With r2SCAN, we obtain for Ba6PtCu in P-31c, No. 163 an E above hull of 32 meV per atom, a crystal binding energy relative to isolated atoms of 2.99 eV per atom, a density of 4.38 g/cm3 and an E_form (SOC) of -0.252 eV per atom. With r2SCAN+U+rVV10, we obtain for LiFe2I6 in C2/c, No. 15 a computed direct gap Eg^dir of 1.03 eV and a computed energy gap including spin-orbit interaction of 0.80 eV. Calculations on 1T-TiS2 in P-3m1 with r2SCAN+D4 yield a magnetic moment per atom of 0.00 μB/atom. With r2SCAN+rVV10, we obtain for Cs4Rb3TlI8 in R-3m a volume of 51.4 Å³/atom. With r2SCAN, we obtain for La3Ni2Rh7 in R-3m, No. 166 an electronic DOS at the Fermi energy of 0.79 per eV per atom. With r2SCAN+rVV10, we obtain for C9H7BrO2 in P1, No. 1 an E_form of -0.12 eV per atom. With r2SCAN+rVV10, we obtain for C2H8ClN5O in P-1 a m*h,b of 2.0 m_0 and a hole mass 6° off the a-axis of 30 m_0. Calculations on orthorhombic copper germanate with r2SCAN+U yield a magnitude of the Ge quadrupole coupling constant of 19.7 MHz and a position of the highest-frequency peak in the germanium NQR spectrum of 3.27 MHz. With r2SCAN+rVV10 with HSE06 band edges, we obtain for InGaO3(11-20) (P63/mmc) on a SrTiO3(110) (Pm-3m) substrate a valence band discontinuity ΔEv (positive if higher in InGaO3) of -0.69 eV and a conduction band discontinuity ΔEc (positive if higher in InGaO3) of -0.73 eV. Calculations on HfTi2Pt4Sb4 in I-42m, No. 121 with r2SCAN yield a hafnium phonon band centre of 141 cm^-1, a titanium phonon band centre of 235 cm^-1, a platinum phonon band centre of 119 cm^-1 and an antimony phonon band centre of 148 cm^-1. With a model fitted to full electron-phonon transport (PBEsol, on bands fitted to HSE06's, with spin-orbit coupling), we obtain for ZrSe3 in P21/m a maximum p-type power factor (direction-averaged, from a model fitted to full matrix elements) of 8.1 μW/(cm K²). Calculations on UPuNiPt in F-43m with r2SCAN yield a magnetic moment per atom of 0.00 μB/atom. Calculations on CaYIn2 in P4/mmm with r2SCAN yield an interband part of Im ε(ω) at a photon energy of 3 eV of 8.9 and an interband part of Im ε(ω) at a photon energy of 5 eV of 5.2. With r2SCAN+rVV10, we obtain for SnMo2Se5 in P63mc, No. 186 a density of 6.22 g/cm3, a signed distance to the hull of all other phases (positive above) of 130 meV per atom and a crystal binding energy relative to isolated atoms of 4.18 eV per atom. Calculations on Sc3Ni2Zn in P4/mmm, No. 123 with MACE-MPA-0 (machine-learned potential) yield a lowest q = 0 optical phonon frequency ν_opt (minus sign if imaginary) of 82.54 cm^-1. With r2SCAN+U, we obtain for K3AcPu2O9 in C2, No. 5 a volume of 16.9 Å³/atom.